monoclinic CsVHP3O10 (space group C2/c, No. 15)
functional: HSE
sizes of the largest moments within atomic spheres (V): 1.56 μB

triclinic MgCr2O2(PO4)2 (space group P-1, No. 2)
functional: HSE
sizes of the largest moments within atomic spheres (Cr): 1.83 μB
sizes of the largest moments within atomic spheres (O): 0.16 μB

LiVMoF6 (space group P-31c)
functional: HSE
sizes of the largest moments within atomic spheres (V): 2.28 μB
sizes of the largest moments within atomic spheres (Mo): 1.80 μB

orthorhombic perovskite lanthanum manganese oxide
functional: HSE
remark: The relaxation evened out unequal bonds, which can close an insulator's gap, so this zero is probably false
sizes of the largest moments within atomic spheres (Mn): 3.51 μB
experiment: ordered moment 3.7 μB (orthorhombic, for Mn, 4.2 K)